Calculated properties

Formula	Method	Remark	Result
amorphous Se50Sb45Ag5	r²SCAN+rVV10	a learned potential made the glass; this method failed its lab check; its conductivities tend to be low	vibrational thermal conductivity at 600 K in the Allen–Feldman model 0.171 W m-1 K-1
amorphous Se55Sb25Ge10S10	r²SCAN+rVV10	a learned potential made the glass; this method failed its lab check; its conductivities tend to be low	vibrational thermal conductivity at 600 K in the Allen–Feldman model 0.155 W m-1 K-1
amorphous Al2O3-SiO2 (36.1 mol% Al2O3, balance SiO2)	r²SCAN+rVV10	a learned potential made the glass; this method failed its lab check; its conductivities tend to be low	vibrational thermal conductivity at 600 K in the Allen–Feldman model 1.29 W m-1 K-1
amorphous Si0.65Al0.3Y0.05OxNy (N/(N+O) = 0.55)	r²SCAN+rVV10	a learned potential made the glass; this method failed its lab check; its conductivities tend to be low	vibrational thermal conductivity at 600 K in the Allen–Feldman model 1.46 W m-1 K-1
amorphous Ag10Se90	r²SCAN+rVV10	a learned potential made the glass; this method failed its lab check; its conductivities tend to be low	vibrational thermal conductivity at 100 K in the Allen–Feldman model 0.138 W m-1 K-1; vibrational thermal conductivity at 150 K in the Allen–Feldman model 0.144 W m-1 K-1; vibrational thermal conductivity at 200 K in the Allen–Feldman model 0.147 W m-1 K-1; vibrational thermal conductivity at 250 K in the Allen–Feldman model 0.148 W m-1 K-1; vibrational thermal conductivity at 400 K in the Allen–Feldman model 0.149 W m-1 K-1; vibrational thermal conductivity at 500 K in the Allen–Feldman model 0.149 W m-1 K-1
amorphous Nb2O5-doped TiO2 (6.4 mol% Nb2O5)	r²SCAN+rVV10	a learned potential made the glass; this method failed its lab check; its conductivities tend to be low	vibrational thermal conductivity at 600 K in the Allen–Feldman model 1.35 W m-1 K-1
amorphous Si64Zn23Zr13 oxide	r²SCAN+rVV10	a learned potential made the glass; this method failed its lab check; its conductivities tend to be low	vibrational thermal conductivity at 100 K in the Allen–Feldman model 0.393 W m-1 K-1; vibrational thermal conductivity at 150 K in the Allen–Feldman model 0.525 W m-1 K-1; vibrational thermal conductivity at 200 K in the Allen–Feldman model 0.615 W m-1 K-1; vibrational thermal conductivity at 250 K in the Allen–Feldman model 0.680 W m-1 K-1; vibrational thermal conductivity at 400 K in the Allen–Feldman model 0.796 W m-1 K-1; vibrational thermal conductivity at 500 K in the Allen–Feldman model 0.839 W m-1 K-1
amorphous Al0.62La0.31Sc0.07O1.5	r²SCAN+rVV10	a learned potential made the glass; this method failed its lab check; its conductivities tend to be low	vibrational thermal conductivity at 100 K in the Allen–Feldman model 0.400 W m-1 K-1; vibrational thermal conductivity at 150 K in the Allen–Feldman model 0.587 W m-1 K-1; vibrational thermal conductivity at 200 K in the Allen–Feldman model 0.727 W m-1 K-1; vibrational thermal conductivity at 250 K in the Allen–Feldman model 0.827 W m-1 K-1; vibrational thermal conductivity at 400 K in the Allen–Feldman model 0.991 W m-1 K-1; vibrational thermal conductivity at 500 K in the Allen–Feldman model 1.04 W m-1 K-1